cubic Laves phase NbCo2 | DFT-HSE06 | volume of the unit cell 294.5 Å³ | number of formula units Z 8